{"compound": "MnCo3", "space_group": "Fm-3m", "system": "double counting: fixed, bands: pbesol, kelvin: 600", "method": "PBEsol+DMFT at 600 K with a fixed double counting, paramagnetic", "DMFT gap in the paramagnetic phase [eV]": 0.0, "largest dynamically screened local magnetic moment along a single axis in the paramagnetic phase (DMFT) [μB]": 3.21, "largest equal-time local moment along one axis in DMFT [μB]": 3.46}
{"compound": "Fe7Al", "space_group": "I4/mmm", "method": "r2SCAN+DMFT at 600 K with a fixed double counting, paramagnetic", "DMFT gap in the paramagnetic phase [eV]": 0.0, "largest equal-time local moment along one axis in DMFT [μB]": 2.55, "DMFT persistent local moment [μB]": 2.23}